Computed values

At the r2SCAN+U+rVV10 level, CoVO$_4$ (space group #63) (element: Li) shows a mean voltage of filling it with Li of 4.03 V and a capacity on filling it with Li of 148 mAh/g.